intermetallic MoPd12Al3 (P4/mmm); r2SCAN meta-GGA; E_f: -0.5 eV atom⁻¹
yttrium iron boride (Y2FeB10) (Pbam); r2SCAN meta-GGA; CIE 1976 lightness: 69; CIELAB a*: 1; b* value: -1; CIELAB chroma: 1
Fm-3m Al(110) on F-43m CdTe(110); r2SCAN+rVV10; closest atomic contact across the interface: 2.70 angstrom; interface dipole: -0.137 eV
Mg3BN3 (P63/mmc); r2SCAN meta-GGA (remark: without LO-TO splitting); highest optical phonon frequency at Γ: 1848 1/cm
C16H10FNOS (P-1); r2SCAN+rVV10; elastic modulus c24: 3.0 GPa; elastic modulus c25: 0.6 GPa; elastic modulus c26: -0.5 GPa; elastic modulus c34: 3.3 GPa; elastic modulus c35: 2.9 GPa; elastic modulus c36: -1.9 GPa
tetragonal Ca4Sb2O (001)/hexagonal BaNiO3 (11-20) stack; r2SCAN+rVV10 with HSE06 band edges; valence band offset E_v(Ca4Sb2O) − E_v(BaNiO3): 2.60 eV; conduction band offset E_c(Ca4Sb2O) − E_c(BaNiO3): 0.77 eV
monoclinic ZrO2 (P21/c), Ga on Zr's site next to N on O's site; PBE0 (remark: Ga_Zr–N_O(+6) may not be converged; the host may rearrange around Ga_Zr(+1)); pairing energy for Ga_Zr^• + N_O^••••• -> (Ga_Zr–N_O)^•••••• (energy released on pairing): 2.20 eV
yttrium nickel silicide (Y2Ni12Si7) (P-6); r2SCAN meta-GGA; average volume per atom: 13 Å³/atom
EuMoO4F (P2_1/c), neutral fluorine vacancy, F-rich chemical potentials; r2SCAN meta-GGA; defect formation enthalpy ΔH_f: 2.0 eV
potassium thallium indium iodide (KTl3In2I6) (C2/m); r2SCAN+rVV10 shifted to the HSE06 gap; theoretical optical absorption onset relative to E_g: 0.09 eV; direct absorption onset at α = 10 μm⁻¹: 3.10 eV; direct-transition absorption coefficient α(589 nm): 0.00 per μm; ideal solar conversion efficiency of a 0.5 micron thick PV cell without phonon-assisted absorption: 11.5 %
sodium barium americium oxide (NaBa4Am3O12) (Im-3m); r2SCAN meta-GGA; electron effective mass: 7.90 mₑ
lanthanum tin sulfide (La3SnS2) (Immm); r2SCAN+rVV10; resistivity–mean free path product along the worst axis: 32.4 ×10⁻¹⁶ Ω m²
tetragonal CsAgCl2; r2SCAN+rVV10; pressure derivative of the band gap: 132 meV/GPa; theoretical volume deformation potential of the band gap a_V: -2.97 eV; theoretical volume deformation potential of the minimum direct band gap: -2.43 eV; bulk modulus B: 22.5 GPa
O3-NaScO2 (R-3m), temp. 300 K; r2SCAN meta-GGA; upper cut-off frequency enclosing 50% of the integrated spectral thermal conductivity κ(ω) for 100 nm grains: 169 1/cm; upper cut-off frequency enclosing 90% of the integrated spectral thermal conductivity κ(ω) for 100 nm grains: 340 1/cm
cesium lutetium sulfide (CsLuS2) (P6_3/mmc); r2SCAN+rVV10; ab-plane effective electron mass: 0.43 mₑ; conduction-band effective mass along c: 0.52 mₑ
intermetallic Ti3Rh2Pd2 (C2/m); r2SCAN meta-GGA; reflectivity for light of wavelength 450 nm: 55 %; reflectivity for light of wavelength 550 nm: 54 %; reflectivity for light of wavelength 633 nm: 52 %; reflectivity for light of wavelength 650 nm: 52 %